Simulation summary

r²SCAN run on Cu2MnSn(111) slab [No. 225], terminated by a half layer of Sn, with Cu beneath finished: surface relaxation Δz of the outer Sn atoms (relative to the slab center, outward positive) = -0.08 Å
r2SCAN+U run on double perovskite Y2CoMnO6(10-1) slab, O-terminated, with O and O beneath finished: surface relaxation Δz of the outer O atoms (relative to the slab center, outward positive) = -0.17 Å